Simulation summary

- Fe1 Ni3 in I4/mmm, #139: DFT (PBEsol) cell volume V (Z = 2) 84.74 Å³
- Ga2 Se1 Te3 Tl2 in Pma2, #28: DFT (PBEsol) unit cell volume 453.9 Å³, number of formula units Z 2
- MgZnSe2 in Cm: r2SCAN meta-GGA unit cell volume 195.7 Å³, number of formula units Z 2
- Cu1 S5 Sc7 in Cmcm, #63: r2SCAN meta-GGA cell volume V 958.9 Å³, number of formula units Z 4, volume per atom 18.44 Å³
- Janus PtSSe: PBE+D3(BJ) volume of the unit cell (Z = 1) 55.00 Å³
- In3 Zr2 in P4/m, #83: r2SCAN meta-GGA volume of the unit cell 221.6 Å³, number of atoms in the cell 10
- Cs2NaAgF6 in Fm-3m: r2SCAN meta-GGA cell volume V 689.3 Å³, number of atoms in the cell 40
- Ga1 In5 N6 in P31m, #157: HSE06 hybrid DFT unit cell volume 176.3 Å³, number of atoms in the cell 12, volume per atom 14.69 Å³
- Hf1 Mg1 Ni1 in P-62m, #189: HSE06 hybrid DFT unit cell volume 152.2 Å³, number of atoms in the cell 9
- Ag3 Mg2 Sc2 Zn1 in P-4m2, #115: r²SCAN+SOC unit cell volume 148.4 Å³, number of formula units Z 1
- Cr3 La1 in Cmcm, #63: r2SCAN meta-GGA unit-cell volume 1633 Å³, number of atoms in the cell 80
- GaO (gallium monoxide) in Immm, #71: DFT (PBEsol) unit cell volume 107.4 Å³, number of formula units Z 4
- Cu1 O2 Zn1 in P-4m2, #115: r2SCAN meta-GGA volume of the conventional unit cell (8 atoms) 90.88 Å³
- ordered NbSe1.25Te0.75 in P3m1, #156: PBE+D3(BJ) unit-cell volume 272.4 Å³, number of atoms in the cell 12, volume per atom 22.70 Å³
- Ir2 Ni1 Pt1 Si4 in Pm, #6: SevenNet-l3i5 (machine-learned potential) conventional cell volume 114.1 Å³, number of formula units Z 1
- PdAg3 in I4/mmm: EAM (force field) cell volume 130.7 Å³, number of atoms in the cell 8
- Ba1 O6 Pt2 Zn1 in Amm2, #38: r2SCAN meta-GGA unit cell volume 256.5 Å³, number of atoms in the cell 20
- As2 B3 Ga1 Sb2 in P3m1, #156: DFT (PBEsol) unit cell volume 143.2 Å³, number of formula units Z 1
- GaAlP2 in P3m1: PET-OMat-S (machine-learned potential) unit cell volume 83.57 Å³, number of atoms in the cell 4
- Ca6AuMg in C2/m: DFT (PBEsol) unit-cell volume (Z = 2) 521.4 Å³, volume per atom 32.59 Å³
- RuH (ruthenium monohydride) in Fm-3m, #225: PET-MAD-S 1.6 (machine-learned potential) unit cell volume (8 atoms) 62.78 Å³, volume per atom 7.848 Å³
- HfSiO4 in Pmc21: DFT (PBE) cell volume V 209.6 Å³, number of atoms in the cell 12, volume per atom 17.46 Å³
- Ga1 I5 Na4 in C2/m, #12: PET-OMat-S (machine-learned potential) volume of the conventional unit cell 708.9 Å³, number of atoms in the cell 20
- Bi1 Se5 Sr2 Y1 in C2/m, #12: r²SCAN+rVV10 unit cell volume (Z = 4) 1112 Å³, volume per atom 30.89 Å³